r2SCAN+rVV10 run on Bi2InTe4 (R-3m) finished: computed monolayer band gap = 0.00 eV
r2SCAN with HSE06 band edges run on tetragonal SiS2 (I-42d), Al on Si's site (remark: further charges may be stable) finished: zero-phonon line for electron capture in charge state 0 = 3.26 eV, Franck-Condon shift d_FC for capture of an electron by a center of charge 0 = 0.47 eV, avg. phonon energy (e⁻ capture at q = 0) = 46 meV, lower bound on the Huang–Rhys factor S for electron capture in charge state 0 = 10.2, classical NMP barrier (e⁻ capture, initial charge state 0) = 4.15 eV, emission peak energy for radiative electron capture in charge state 0 = 2.79 eV